Task: estimate the LAK result for wurtzite GaN.
Answer: unit cell volume 47.10 Å³ and number of formula units Z 2

Task: estimate the GGA-PBE result for Sc2YAl3O9 (Cmmm).
Answer: unit cell volume (Z = 2) 300.4 Å³